Within r2SCAN+rVV10, CaAgSb (P63mc) is found to have a mean Ca on-site force constant of 65 N/m, a mean Ag on-site force constant of 58 N/m and a mean Sb on-site force constant of 104 N/m.

Within r2SCAN+rVV10, Sr4P2Se (Fd-3m) is found to have a mean Sr on-site force constant of 77 N/m, a mean P on-site force constant of 91 N/m and a mean Se on-site force constant of 58 N/m.

Within r2SCAN meta-GGA, Ag2B2Se3S (C2) is found to have a mean Ag on-site force constant of 50 N/m, a mean B on-site force constant of 180 N/m, a mean Se on-site force constant of 171 N/m and a mean S on-site force constant of 200 N/m.

Bi2MgTe4 (R-3m) was studied in r2SCAN+rVV10, where its mean Bi on-site force constant equals 79 N/m, its mean Mg on-site force constant equals 44 N/m and its mean Te on-site force constant equals 69 N/m.

Within r2SCAN+U, Ni2FeRhO6 (R3) is found to have a mean Ni on-site force constant of 237 N/m, a mean Fe on-site force constant of 205 N/m, a mean Rh on-site force constant of 521 N/m and a mean O on-site force constant of 196 N/m.

CuCoPtS4 (Imma) was studied in r2SCAN meta-GGA, where its mean Cu on-site force constant equals 74 N/m, its mean Co on-site force constant equals 252 N/m, its mean Pt on-site force constant equals 361 N/m and its mean S on-site force constant equals 195 N/m.

trirutile Bi2MgO6 was studied in r2SCAN meta-GGA, where its mean Bi on-site force constant equals 431 N/m, its mean Mg on-site force constant equals 148 N/m and its mean O on-site force constant equals 189 N/m.

AgSe2 (Pnnm) was studied in r2SCAN meta-GGA, where its mean Ag on-site force constant equals 58 N/m and its mean Se on-site force constant equals 106 N/m.

CoNi4 (R-3m) was studied in r2SCAN meta-GGA, where its mean Co on-site force constant equals 150 N/m and its mean Ni on-site force constant equals 160 N/m.

Within r2SCAN meta-GGA, AgGaSeS (I2_12_12_1) is found to have a mean Ag on-site force constant of 45 N/m, a mean Ga on-site force constant of 162 N/m, a mean Se on-site force constant of 137 N/m and a mean S on-site force constant of 140 N/m.

Cs2IrBr4Cl2 (I4/mmm) was studied in r2SCAN+rVV10, where its mean Cs on-site force constant equals 28 N/m, its mean Ir on-site force constant equals 306 N/m, its mean Br on-site force constant equals 77 N/m and its mean Cl on-site force constant equals 79 N/m.

RuAsO4 (I4_1md) was studied in r2SCAN meta-GGA, where its mean Ru on-site force constant equals 549 N/m, its mean As on-site force constant equals 353 N/m and its mean O on-site force constant equals 241 N/m.